First-principles data

compound  space group  system  theory  remark  phonon-limited resistivity at 300 K [μΩ cm]  experiment
rock-salt ZrN  Fm-3m  pressure: 5 GPa  r2SCAN  -  13.4  ZrN (fcc, Fm-3m) at ambient pressure: resistivity = 21 μΩ cm
antiperovskite La3InN  Pm-3m  -  r2SCAN  -  40.8  -
tetragonal Zr2Ag  I4/mmm  (001) plane strained biaxially by +1.5%  r2SCAN  -  26.3  -
bcc Li  -  +1.6% biaxial (001) strain at constant perpendicular cell length  PBEsol  -  10.8  unstrained Li (bcc, Im-3m): resistivity = 9.35 μΩ cm (295 K)
famatinite (Cu3SbS4)  -  pressure: 4 GPa  PBEsol  doubtful  88.7  -
hexagonal Ti2AlN  P63/mmc  -  PBEsol  -  18.1  resistivity = 25 μΩ cm (ceramic)
HfZrC2  I41/amd  -  PBEsol  -  15.3  -
rhombohedral Ba2Mg3Cd  R-3m  -  r2SCAN  -  86.2  -